formula	symmetry	theory	result
RuVMoC	P-3m1	optB86b-vdW	unit cell volume 96.52 Å³; number of atoms in the cell 8
SrCd3Al2	P6/mmm	GGA-PBEsol	unit-cell volume 137.1 Å³; number of formula units Z 1; volume per atom 22.85 Å³
Zn₃Pt₄PdMg₂	Pmmm	GGA-PBEsol	volume of the conventional unit cell 144.2 Å³; number of atoms in the cell 10
ordered Zr₀.₂₅Ti₀.₇₅N	Cmmm	GGA-PBE	unit cell volume (16 atoms) 165.4 Å³
IrRuP	Pnma	r²SCAN	unit cell volume 170.5 Å³; number of formula units Z 4; volume per atom 14.21 Å³
Pd3Pb2Se2	R-3m	AM05	cell volume (hexagonal axes, 21 atoms) 438.0 Å³
NbV5	P-3m1	r²SCAN	unit cell volume 84.62 Å³; number of atoms in the cell 6; volume per atom 14.10 Å³
Pt₃Ti	P6₃/mmc	r²SCAN	cell volume (Z = 2) 120.6 Å³
TiCuGaAl	Pmmm	HSE12s	cell volume V 58.10 Å³; number of formula units Z 1
LaK₃Br₆	R-3	PET-OMat-S (machine-learned potential)	volume of the unit cell (hexagonal axes, 30 atoms) 1272 Å³
1T-TaTe₂	P-3m1	DFT-LDA	unit cell volume (Z = 1) 75.81 Å³
ZnP₄	P4₁2₁2	r²SCAN	unit cell volume 366.4 Å³; number of formula units Z 4; volume per atom 18.32 Å³
strontianite (SrCO₃)	-	r²SCAN0	cell volume V (20 atoms) 255.4 Å³; volume per atom 12.77 Å³
TlAu₂Y	Fm-3m	DFT-LDA	volume of the unit cell 325.2 Å³; number of formula units Z 4
Lu7AgGe4O20	P21/c	r²SCAN	cell volume (Z = 4) 1702 Å³
Zn₈Te₇Se	P-42m	r²SCAN+rVV10	cell volume 438.7 Å³; number of formula units Z 1